Simulation summary

We ran PBEsol on orthorhombic In₆PSb₅ (space group Pmmm, orthorhombic) and found that its volume is 25 Å³ per atom.